formula	space group	system	method	calculated band gap [eV]	lab value
Be2SeTe	P-4m2	-	HSE	2.6	-
AgPdBrF2	Cmcm	-	HSE	0.0	-
C14H14Cl2N2OZn	P-1	-	r²SCANh	2.6	-
ordered Mg0.4Zn0.6O	R3m	-	HSE	3.0	Mg0.4Zn0.6O (alloy, wurtzite, P63mc): optical gap = 4.35 eV (film, 298 K, direct-gap plot, excitonic edge, barrier layer, optical transmittance)
BeAl10O16	R3m	-	HSE	6.4	-
Hf2TiSe3Te3	P3m1	uniaxial strain ∥ [11-20]: +4.5%	r²SCAN+D3(BJ)	0.0	-
Al2B3As3Sb2	Imm2	-	r²SCAN	0.0	-
CuGaO3	C2/m	-	r²SCAN+U	0.4	-